Simulation summary

Compound	Space group	System	Method	Remark	Result
InAs/AlxGa1−xSb (x = 0.6875), strained to GaSb (110)	-	-	HSE06+SOC	-	electron barrier from the first layer into the second 1.418 eV; hole barrier from the first layer into the second -0.351 eV; calculated first layer's gap 0.253 eV; calculated second layer's gap 1.320 eV
ZnSrBaP2	Cmc21	-	r²SCAN	-	band edge's slope at 300 K (conduction edge at a fixed lattice) -0.09 meV/K; band edge's zero point shift (conduction edge at a fixed lattice) -33 meV; band edge's shift at 300 K (conduction edge at a fixed lattice) -52 meV
PaTlRb2Br8	P2/m	-	r2SCAN+rVV10	-	calculated least direct gap with spin-orbit coupling 0.49 eV
Zr2N2Se	P63/mmc	Zr_i	r2SCAN with HSE06 band edges	further charges may be stable	zero phonon line (electron capture at charge +4) 0.71 eV; relaxation energy (electron capture at charge +4) 0.29 eV; mean phonon energy (electron capture at charge +4) 50 meV; lower bound on the Huang Rhys factor (electron capture at charge +4) 5.9; classical barrier to nonradiative capture (electron capture at charge +4) 0.15 eV; emission peak if radiative (electron capture at charge +4) 0.42 eV